Simulation summary

Formula & Symmetry & System & Functional & Lowest optical-branch frequency at the BZ center (negative for an imaginary mode) [cm^-1] \\
\hline
Sb4Se3 & No. 166 & -1% uniaxial strain parallel to [1-100] & rev-vdW-DF2 & 31.72 \\
OSn & No. 31 & (001) biaxial strain, ε = +1% & r2SCAN+rVV10 & 103.6 \\
AlB2 & No. 191 & +1% uniaxial strain parallel to [0001] & MACE-MPA-0 (machine-learned potential) & 243.4 \\
BaEu4Y & No. 123 & with the lattice vectors of BaEu4Ca & PBEsol & 32.36 \\
Cu4Ni & No. 87 & - & EAM (force field) & 161.7 \\
pyrite-type MgO2 & - & -1.5% uniaxial strain parallel to [001] & PBEsol & 215.0 \\
HfS & No. 109 & (001) biaxial strain, ε∥ = -3%, ε⊥ = 0 & MACE-MPA-0+D3(BJ) (machine-learned potential) & 111.3 \\
CsH2Pt & No. 63 & - & PBEsol & 16.58 \\
Al3Ni4Zn & No. 123 & - & PET-OMat-S (machine-learned potential) & 108.5 \\
FePdPt2 & No. 123 & -1.5% uniaxial strain parallel to [110] & EAM (force field) & 109.3 \\
Zn7S3Te4 & Imm2 & +3% shear strain between [001] and [100] & Stillinger-Weber (force field) & 44.18 \\
GeSi3C3Sn & Cm & - & PBEsol & 150.5 \\